DFT results

* SrCaZnP2 in Cmc2_1, #36, at 300 K: r2SCAN lattice thermal conductivity within one 100 nm grain (a) 2.9 W/(m K), lattice thermal conductivity within one 100 nm grain (b) 1.6 W/(m K), lattice thermal conductivity within one 100 nm grain (c) 2.0 W/(m K)
* Cs4AtCl3 in Cmmm, #65: r2SCAN shifted to the HSE06 gap + SOC refractive index at 589 nm (along a) 1.69, refractive index at 589 nm (along b) 1.68, refractive index at 589 nm (along c) 1.68
* CaAl2Te4 in I422, #97: AM05 formation energy -0.74 eV/atom
* Fe4TeSe3S4 in Cm, #8: r2SCAN volume 15.7 Å³/atom